Simulation summary

[r²SCAN] LaMg2InSn [I4mm]: formation energy = -0.5 eV/atom